[DFT-LDA] rhombohedral Mg₂SSe (R-3m): unit cell volume (hexagonal axes) = 218.3 Å³, number of atoms in the cell = 12, volume per atom = 18.19 Å³
[DFT (PBE)] rhombohedral KO₃Nb: unit-cell volume (hexagonal axes, 15 atoms) = 200.8 Å³
[r²SCAN+U] monoclinic In₃NpCl₆ (P2₁/c): unit cell volume = 651.4 Å³, number of atoms in the cell = 20
[r²SCAN+rVV10] monoclinic Tl₆Se₂IBr₂ (C2/m): volume of the unit cell (22 atoms) = 736.8 Å³
[r²SCAN+rVV10] Pt3S4 (Cmmm): unit-cell volume = 266.8 Å³, number of formula units Z = 2
[r2SCAN meta-GGA] orthorhombic Mn₃WN₄ (Pmn2₁): unit cell volume (Z = 2) = 202.7 Å³
[DFT-LDA] B2SbAs (Pm): unit cell volume (Z = 3) = 185.9 Å³
[PBE+D3(BJ)] trigonal hafnium ditelluride (P-3m1): volume of the conventional unit cell (Z = 1) = 85.69 Å³, volume per atom = 28.56 Å³
[r²SCAN+rVV10] rhombohedral BeSiTe₂ (R3m): cell volume (hexagonal axes) = 310.9 Å³, number of atoms in the cell = 12, volume per atom = 25.91 Å³
[HSE06 hybrid DFT] tetragonal Rb₂CaMgBi₂ (P-4m2): volume of the conventional unit cell = 236.9 Å³, number of formula units Z = 1
[PET-OMat-S (machine-learned potential)] tetragonal iron trigallide (P4₂/mnm): cell volume V (Z = 4) = 257.1 Å³
[PET-OMat-S (machine-learned potential)] tetragonal SrZnSb₂ (I4/mmm): conventional cell volume = 454.4 Å³, number of atoms in the cell = 16, volume per atom = 28.40 Å³
[DFT (PBEsol)] orthorhombic NbMo (Cmmm): conventional cell volume = 65.10 Å³, number of formula units Z = 2, volume per atom = 16.28 Å³
[r2SCAN meta-GGA] hexagonal Hf₄InGaN₂ (P-6m2): unit-cell volume = 128.4 Å³, number of atoms in the cell = 8, volume per atom = 16.05 Å³
[r2SCAN meta-GGA] Ti5Sn2 (C2/m): cell volume V = 255.5 Å³, number of atoms in the cell = 14, volume per atom = 18.25 Å³
[HSE06 hybrid DFT] orthorhombic CsPS₃ (Immm): unit-cell volume (Z = 4) = 665.4 Å³